DFT results

DFT-r2SCAN predicts that La2CuAl in P2_1/m, No. 11 has a free-carrier plasma frequency of 2.60 eV, a root-mean-square Fermi velocity of 3.67 ×10⁵ m/s, a ρλ of 27.9 ×10⁻¹⁶ Ω m², a ħω_p,min of 2.21 eV, a max. plasma freq. of 2.83 eV and a resistivity–mean free path product along the best axis of 23.3 ×10⁻¹⁶ Ω m².
r2SCAN+rVV10 predicts that PbGdCuSe3 in Cmcm, No. 63 has an electric field gradient (EFG) Vzz at lead nuclei of -9.27 ×10²¹ V/m², an asymmetry parameter η of the Pb EFG tensor of 0.37, an electric field gradient (EFG) Vzz at gadolinium nuclei of -2.39 ×10²¹ V/m², an asymmetry parameter η of the Gd EFG tensor of 0.85, a Gd quadrupolar coupling constant CQ (absolute value) of 73.4 MHz and a max. NQR freq. (Gd) of 40.9 MHz.
DFT-r2SCAN predicts that Tm3Co2Si3 in Cmcm, No. 63 has an elongation of the equilibrium crystal shape of 1.2, a flatness of the Wulff construction of 1.151, a Wulff area ratio A_{hkl}/A_total for the dominant form of 22 %, a mean specific surface energy of the Wulff polyhedron of 1.54 J/m2, an E_f of a 5 nm nanoparticle of -0.566 eV per atom and a Wulff crystal sphericity of 0.93.
DFT-HSE06 predicts that RbPdH2 in Cmcm, No. 63 has a computed E_gap of 0.00 eV.
DFT-r2SCAN predicts that RaMnH9 in P6_3/mmc, No. 194 has an in-plane (ab) electron effective mass of 2.4 m_0 and a c-axis electron effective mass of 0.65 m_0.
r2SCAN+U gives vistepite (Mn4SnH2Si4B2O18) a ratio of bulk modulus to shear modulus of 2.33, a longitudinal acoustic velocity of 7.08 km s⁻¹, a shear wave velocity of 3.70 km s⁻¹, a Debye sound velocity vD of 4.14 km s⁻¹, a characteristic Debye temperature Θ of 555 K and a minimum lattice thermal conductivity κ_min of 1.6 W/mK.
PET-OMat-S (machine-learned potential) gives Na4Au2PAs in Amm2 a V/N of 22.8 A^3/atom.
DFT-r2SCAN predicts that GdAlO3 in Imma has a Néel temperature TN of 6.9 K, a mean-field transition temperature TMF of 9.3 K, a TCW of -6.9 K, a bandwidth of spin-wave excitations of 0.74 meV, a maximum spin wave speed c_max of 0.26 km s⁻¹ and a velocity of the slowest spin waves of 0.18 km s⁻¹. Measurements on GdAlO3 (Pnma) find a Néel temperature of 3.89 K (magnetic susceptibility). Measurements on GdAlO3 (orthorhombic perovskite, Pnma) find a Curie-Weiss temperature of -4.6 K.
r2SCAN with spin–orbit coupling predicts that LaMnAgGe2 in I-4m2, No. 119 has an Ag orbital magnetic moment (spin quantization axis along a) of 0.003 μ_B.
r2SCAN with HSE06 band edges predicts that a missing S atom in Zn5Se4S in R3m, No. 160 (optimal growth conditions for forming the defect) (remark: further charges may be stable) has a formation energy (charge +2, Fermi level at VBM) of -0.58 eV, a formation energy (charge +1, Fermi level at VBM) of 1.14 eV, a formation energy (charge 0, Fermi level at VBM) of 1.99 eV, a formation energy (charge -1, Fermi level at VBM) of 4.35 eV and a formation energy (charge -2, Fermi level at VBM) of 6.55 eV.
SOGGA predicts that the (11-20) surface of Zr4CuC2N in R-3m (6.6 Å film) has an electronic DOS in a window of about ±0.2 eV centered on the Fermi energy of 0.529 states/eV per atom.
r2SCAN with HSE06 band edges gives interstitial O in Mg2Pt3O8 in C2/m (remark: further charges may be stable) a transition level ε(0/-1) measured from the VBM of 2.96 eV and a transition level ε(0/-1) measured down from the CBM of 0.08 eV.
r2SCAN+U shifted to the HSE06 gap predicts that Fe3(P2O7)2 in P21/c has a computed optical absorption onset relative to Eg of 0.00 eV, a photon energy hν at the 10 per micron onset of direct absorption of 1.51 eV, a direct-transition absorption coefficient α(589 nm) of 0.00 per μm and a η_max of an ideal 0.5 μm thick solar cell (direct transitions only) of 12.0 %.
r2SCAN+U predicts that Rb4CeAc3O8 in R-3m, No. 166 has a ΔE to next VB (same spin) of 2.42 eV and an energy distance to the opposite-spin VBM of 2.43 eV.
r2SCAN+rVV10 predicts that K3SrY2Sc6Ni6Bi7Se3 in R3m, No. 160 has a computed E_gap of 0.00 eV.
DFT-r2SCAN gives Ba3P6O6N8 in P-3, No. 147 (evaluated at temperature T = 300 K) a cutoff frequency for 50% of the phonon heat transport in 100 nm grains of 91 cm⁻¹ and a cutoff frequency for 90% of the phonon heat transport in 100 nm grains of 519 cm⁻¹.
DFT-r2SCAN gives Y3Pt4Ga2 in C2/m an yttrium 4d occupation number per atom of 1.9, a band center ε_4d − EF of occupied Y states of -2.83 eV, a platinum 5d occupation number per atom of 9.0, a band center ε_5d − EF of occupied Pt states of -3.69 eV, a gallium 4s occupation number per atom of 1.2 and a band center ε_4s − EF of occupied Ga states of -7.13 eV.
r2SCAN shifted to the HSE06 gap predicts that CuNiSbS3 in P212121 has a computed optical absorption onset relative to Eg of 0.21 eV, a photon energy hν at the 10 per micron onset of direct absorption of 1.77 eV, a direct-transition absorption coefficient α(589 nm) of 50 per μm and a η_max of an ideal 0.5 μm thick solar cell (direct transitions only) of 27.7 %.
r2SCAN+rVV10 gives TiCoSb(100) with a PtGeSe(010) overlayer a work of separation of 2.17 J/m2, a d_min (film–substrate) of 2.54 Å and a potential step due to the interface dipole of 1.27 eV.
DFT-r2SCAN predicts that Sc4AgAl12 in Im-3m, No. 229 has a modulus of elasticity in shear of 56.9 GPa, a modulus of elasticity of 141 GPa, a ν of 0.24, a calculated density of 3.40 g cm⁻³, a bulk modulus B of 91.5 GPa and an elastic anisotropy (universal index) of 0.00.
DFT-r2SCAN gives As on C's site next to B on C's site in C in Fd-3m a binding energy Eb (positive means attraction) for As_C⁺¹ + B_C⁻¹ ⇌ (As_C-B_C)⁰ of 0.94 eV.
DFT-r2SCAN predicts that rubidium hexatitanate in C2/m, No. 12 (evaluated at temperature T = 600 K) has a median phonon MFP for thermal transport of 7.2 nm, a median group velocity vg of the heat carriers of 3.2 km s⁻¹ and a median relaxation time of heat-carrying phonons of 2.5 ps.
r2SCAN+U predicts that Cs3Ag2PuBr9 in P-3m1, No. 164 has an electric field gradient (EFG) Vzz at silver nuclei of -1.14 ×10²¹ V/m² and an asymmetry parameter η of the Ag EFG tensor of 0.30.
DFT-r2SCAN predicts that SmTbO2Te in I4mm, No. 107 has a density-of-states mass of conduction electrons of 5.1 m_0, a conduction-band effective DOS at room temperature of 2.9e+20 cm⁻³, an energy difference between the first and second conduction bands of 1.33 eV, a hole effective mass mp* of 0.48 m_0, a valence-band density-of-states effective mass of 2.7 m_0 and an effective density of states for holes at room temperature of 1.1e+20 cm⁻³.
r2SCAN+rVV10 with HSE06 band edges predicts that interstitial Cd in MgCdTe2 in Pmn21 (remark: further charges may be stable) has a transition level ε(+2/+1) measured from the VBM of 0.91 eV, a transition level ε(+2/+1) measured down from the CBM of 1.44 eV, a transition level ε(+1/0) measured from the VBM of 1.34 eV and a transition level ε(+1/0) measured down from the CBM of 1.01 eV.
DFT-r2SCAN gives CsUPuO6 in Imma, No. 74 a magnetisation μ0M of 0.20 T.
r2SCAN+rVV10 gives Na3NpTi2Te6 in C2/m, No. 12 a magnetisation μ0M of 0.20 T and a P(EF) of 100 %.
DFT-r2SCAN predicts that Sc4Pd2PtZn in R-3m has a C11 of 170 GPa, a C12 of 93.8 GPa, a C13 of 83.9 GPa, a C33 of 177 GPa, a C44 of 30.8 GPa and a C14 of -10.2 GPa.
DFT-r2SCAN predicts that NaAlH3BP2O10 in C2/c has a first-neighbor distance r(H–O) of 0.97 Å, a first-neighbor distance r(B–O) of 1.46 Å, a first-neighbor distance r(P–O) of 1.52 Å, a first-neighbor distance r(Al–O) of 1.87 Å and a first-neighbor distance r(Na–O) of 2.46 Å.
DFT-HSE06 gives hexagonal rubidium nickel fluoride in P6_3/mmc, No. 194 a computed E_gap of 6.15 eV.
DFT-HSE06 predicts that the Cu interstitial in α-aluminum fluoride has a 300 K emission peak width (FWHM) for capture of a CBM electron by the +2 charge state of 0.91 eV.
DFT-r2SCAN predicts that Cu2SiS4 in I-42m, No. 121 (lattice fixed to that of Cu2SiSe4) has an electronic DOS in a window of about ±0.2 eV centered on the Fermi energy of 1.145 states/eV per atom.